First-principles data

Formula & Space group & System & Theory & Remark & Result \\
\hline
Hf3PtSe8 & P-3m1 & +1.6% biaxial strain in the (0001) plane & rVV10 & - & lowest Γ-point phonon frequency excluding acoustic modes (imaginary reported as negative) 15.68 cm^-1 \\
PtTe/single-layer SnS junction & - & - & r2SCAN+rVV10 with HSE06 band edges & this method failed a lab check: a barrier's change between two contacts, against spectra & E$_c$ − E$_F$ at the interface 1.466 eV; E$_F$ − E$_v$ at the interface 0.672 eV \\
calcium magnesium arsenide CaMg$_5$As$_4$ & P$\bar{3}$m1 & - & PET-MAD-S 1.6 (machine-learned potential) & - & lowest Γ-point phonon frequency excluding acoustic modes (imaginary reported as negative) 61.84 cm^-1; orientation-averaged phonon thermal conductivity at 300 K 2.289 W/(m·K); lattice thermal conductivity perpendicular to the c axis at 300 K 2.447 W/(m·K); lattice thermal conductivity parallel to c (300 K) 1.975 W/(m·K); average lattice thermal conductivity of the isotopically pure crystal at 300 K 2.316 W/(m·K) \\
scandium titanium germanide Sc$_3$Ti$_2$Ge$_3$ & P6$_3$/mcm & (10$\bar{1}$2) surface plane & PBEsol & - & surface energy σ 1.8 J/m2 \\
Ta-Nb-Al compound Ta$_2$Nb$_3$Al & Cmmm & - & r²SCAN & metallic, and in good metals electrons carry most of the heat & K/G 3.52; compressional wave velocity 4.81 km s⁻¹; shear wave velocity 2.19 km s⁻¹; mean acoustic wave velocity 2.46 km s⁻¹; θ$_{Debye}$ 282 K; minimum lattice thermal conductivity 0.75 W/(m·K) \\
magnesium scandium nitride MgSc$_5$N$_6$ & C2/m & (10$\bar{1}$) surface plane, MgSc$_5$N$_6$ termination above MgSc$_5$N$_6$ & r²SCAN & - & directionally averaged tensile surface stress 3.4 N/m \\
Ir$_x$Ti$_{1-x}$O$_2$ (x = 0.5) & P4$_2$/mnm & randomly mixed alloy & r²SCAN & - & density 7.96 g/cc \\
Rb2MgNp2Se6 & C2/m & - & r2SCAN+rVV10 & - & formation energy from the elements -1.6 eV/atom \\
zinc platinum tantalum oxide ZnPtTaO$_6$ & P4$_2$nm & - & r²SCAN & - & incompressibility 204 GPa \\
LiSeF$_5$ & Cc & V$_{\mathrm{Li}}$ defect, in the growth regime where the defect forms most readily & r2SCAN with HSE06 band edges & further charges may be stable & formation energy with the Fermi level at midgap -0.32 eV \\
Sc-Ti-Al compound ScTiAl$_2$ & P4/mmm & - & r²SCAN & - & incompressibility 91 GPa \\
γ-glycine (aminoethanoic acid) & P3$_1$ & - & r2SCAN+rVV10 & - & K/G 2.14; compressional wave velocity 5.59 km s⁻¹; shear wave velocity 3.00 km s⁻¹; mean acoustic wave velocity 3.35 km s⁻¹; θ$_{Debye}$ 510 K; minimum lattice thermal conductivity 1.7 W/(m·K) \\